crystal  space group  method  result
TlCu2S2  No. 139  DFT (r2SCAN)  volume of the conventional unit cell 192.4 Å³; number of formula units Z 2
BiHfSbO4S  P21/c  r²SCAN+rVV10  volume of the conventional unit cell (Z = 4) 481.6 Å³
InGaCuO4  Cm  DFT (r2SCAN)  volume of the conventional unit cell 162.5 Å³; number of formula units Z 2; volume per atom 11.60 Å³
Ta5Nb4Rh  No. 123  DFT (r2SCAN)  volume of the conventional unit cell 175.6 Å³; number of atoms in the cell 10